First-principles data

Q: What does DFT (PBEsol) give for Rb2YScS4 (space group P2/m)?
A: The unit cell volume is 199.8 Å³ and the number of formula units Z is 1.

Task: estimate the OFR2 result for Ta2Al3In (space group Fmmm).
Answer: unit-cell volume 523.1 Å³ and number of atoms in the cell 24

Task: estimate the DFT (r2SCAN) result for DyYFe4 (space group F-43m).
Answer: unit cell volume (Z = 4) 394.6 Å³

Q: What does DFT (PBE) give for rhombohedral perovskite lanthanum aluminum oxide?
A: The unit-cell volume (hexagonal axes) is 335.5 Å³ and the number of atoms in the cell is 30.

Q: What does r2SCAN+rVV10 give for CaHfS3 (space group Pnma)?
A: The cell volume V is 432.0 Å³, the number of formula units Z is 4 and the volume per atom is 21.60 Å³.

Task: estimate the DFT (r2SCAN) result for In6NP2As3 (space group P3m1).
Answer: unit cell volume (Z = 1) 303.4 Å³ and volume per atom 25.28 Å³

Q: What does r2SCAN+rVV10 give for vanadium(IV) telluride (space group R3m)?
A: The unit-cell volume (hexagonal axes) is 234.4 Å³, the number of atoms in the cell is 9 and the volume per atom is 26.04 Å³.

Q: What does WC give for magnesium dichloride (space group P4_2/mnm)?
A: The unit cell volume is 129.9 Å³ and the number of formula units Z is 2.

Task: estimate the r2SCAN+rVV10 result for GeIr2Se2S (space group Pc).
Answer: cell volume V 204.8 Å³ and number of formula units Z 2

Q: What does DFT (r2SCAN) give for Rb3SbAs6 (space group R3m)?
A: The cell volume V (hexagonal axes) is 1176 Å³ and the number of formula units Z is 3.

Task: estimate the DFT (r2SCAN) result for hexagonal Na3Bi (space group P63/mmc).
Answer: conventional cell volume 246.0 Å³ and number of atoms in the cell 8

Task: estimate the hybrid DFT (HSE06) result for BaGa4Zn3 (space group P4/mmm).
Answer: unit cell volume (Z = 1) 166.8 Å³ and volume per atom 20.86 Å³

Q: What does DFT (r2SCAN) give for Y4HfIr5 (space group P4/mmm)?
A: The volume of the unit cell (Z = 1) is 194.3 Å³.

Task: estimate the rev-vdW-DF2 result for HfPtSe4 (space group C2/m).
Answer: unit-cell volume (Z = 2) 282.3 Å³

Task: estimate the DFT (r2SCAN) result for Fe5Co4Ge (space group Cmmm).
Answer: volume of the conventional unit cell (20 atoms) 231.4 Å³

Task: estimate the DFT (r2SCAN) result for Pd6Cu7 (space group P63/mmc).
Answer: volume of the unit cell 340.1 Å³ and number of formula units Z 2

Q: What does DFT (r2SCAN) give for MgRhAs (space group P-62m)?
A: The unit cell volume (9 atoms) is 143.8 Å³.

Task: estimate the HSEsol result for LaGaTe2 (space group R-3m).
Answer: volume of the conventional unit cell (hexagonal axes, 12 atoms) 399.2 Å³ and volume per atom 33.27 Å³

Q: What does revPBE+D3(BJ) give for Zn4SSeTe2 (space group Pm)?
A: The cell volume is 193.0 Å³ and the number of atoms in the cell is 8.

Q: What does DFT (PBEsol) give for Pd4Ir4Si3Ge (space group I4mm)?
A: The unit-cell volume is 356.3 Å³ and the number of formula units Z is 2.

Task: estimate the DFT (r2SCAN) result for Ba3Zn6Si4TeO20 (space group C2/m).
Answer: unit cell volume 901.0 Å³ and number of atoms in the cell 68

Q: What does PET-OMat-S (machine-learned potential) give for VNbO4 (space group C2/m)?
A: The unit-cell volume (Z = 4) is 322.9 Å³ and the volume per atom is 13.45 Å³.

Q: What does HISS give for LuNi4Ga2Al (space group R-3m)?
A: The unit cell volume (hexagonal axes) is 328.8 Å³, the number of formula units Z is 3 and the volume per atom is 13.70 Å³.

Q: What does r2SCAN+rVV10 give for NdNiBr (space group P-3m1)?
A: The unit cell volume is 151.7 Å³ and the number of atoms in the cell is 6.